{"compound": "Ca18Ac9P8NBr36", "space_group": "P3m1, No. 156", "method": "r²SCAN", "total magnetic moment [μB per formula unit]": 0.00}
{"compound": "L10 FeAu", "method": "r²SCAN", "net moment [μB per formula unit]": 3.1}